{"compound": "galena (PbS)", "space_group": "Fm-3m", "method": "r2SCAN with spin–orbit coupling", "remark": "The undoped crystal's own electrons and holes change the coefficient by 10 μV/K or more up to 10¹⁸ per cm³ at 300 K, up to 10¹⁹ at 600 K and up to 10¹⁹ at 900 K, and the second set's often at heavier doping and lower temperature too. Those values hang on the gap, and on giving electrons and holes the same relaxation time. r2SCAN usually makes a gap too narrow. HSE06 gives these bands a gap of 0.29 eV", "intrinsic Seebeck coefficient at room temperature with DOS scattering [μV/K]": 8, "intrinsic Seebeck coefficient at 600 K with DOS scattering [μV/K]": 3, "intrinsic Seebeck coefficient at 900 K with DOS scattering [μV/K]": -4}
{"compound": "ZrSe3(001) on a tetragonal ZrO2(100) substrate, lattice match 2", "method": "r2SCAN+rVV10 with HSE06 band edges", "valence band offset of the film with respect to the substrate [eV]": 0.852, "conduction band offset of the film with respect to the substrate [eV]": -3.89}
{"compound": "TiVCu4Al2", "space_group": "P4/mmm, #123", "method": "r2SCAN", "number of 3d electrons per titanium atom in filled states": 3.1, "Ti 3d-band center vs. EF (occupied states) [eV]": -2.39, "number of 3d electrons per vanadium atom in filled states": 4.0, "V 3d-band center vs. EF (occupied states) [eV]": -1.86, "number of 3d electrons per copper atom in filled states": 9.7, "Cu 3d-band center vs. EF (occupied states) [eV]": -3.95}
{"compound": "LiHgI3", "space_group": "Cmc21", "method": "HSE06, on the structure from r2SCAN+rVV10, of the electrons alone, at long wavelengths", "refractive index n (HSE06)": 2.136, "HSE06 birefringence": 0.205}
{"compound": "ZnCoCr4O8", "space_group": "F-43m, #216", "method": "r2SCAN+U", "total magnetic moment per atom [μB/atom]": 0.00}
{"compound": "NbIrSe4", "space_group": "Pmn21", "method": "r2SCAN+rVV10", "bulk modulus divided by modulus of rigidity": 1.97, "speed of sound (longitudinal) [km s⁻¹]": 3.15, "shear-wave speed cs [km s⁻¹]": 1.73, "Debye velocity [km s⁻¹]": 1.93, "Debye characteristic temperature [K]": 206, "minimum lattice thermal conductivity κ_min [W m-1 K-1]": 0.47}
{"compound": "Sn3Ge2Te6", "space_group": "R-3m", "method": "r2SCAN+rVV10", "imaginary dielectric function ε2 (interband only) at 0.5 eV": 43, "imaginary dielectric function ε2 (interband only) at 0.75 eV": 19, "imaginary dielectric function ε2 (interband only) at 1 eV": 7.8, "imaginary dielectric function ε2 (interband only) at 1.25 eV": 6.0, "imaginary dielectric function ε2 (interband only) at 1.5 eV": 12, "imaginary dielectric function ε2 (interband only) at 2 eV": 45}
{"compound": "C16H14IN5", "space_group": "P21, #4", "method": "r2SCAN+rVV10", "volume [A^3/atom]": 10.6}
{"compound": "Bi6HfO8(PO4)2", "space_group": "C2", "system": "interstitial H, in the growth that favours it most", "method": "r2SCAN with HSE06 band edges", "formation energy in the +1 charge state with the Fermi level at the valence band maximum [eV]": -1.63, "formation energy in the -1 charge state with the Fermi level at the valence band maximum [eV]": 5.29}
{"compound": "ScRhGa", "space_group": "Pnma, #62", "system": "in the unit cell of ScRhSi", "method": "PBEsol", "DOS near EF (about ±0.4 eV) [states/eV per atom]": 0.634}
{"compound": "LiCa4AuSi2 (1 0 1)", "space_group": "I4/mcm, #140", "method": "r2SCAN", "γ_surf [J/m²]": 0.76}
{"compound": "Ce4RhBr5", "space_group": "C2/m, #12", "method": "r2SCAN+U", "volume [A^3/atom]": 32.2}